Calculated properties

[DFT (r2SCAN)] BeCl2 (space group I-43m): net moment = 0.00 μB/formula unit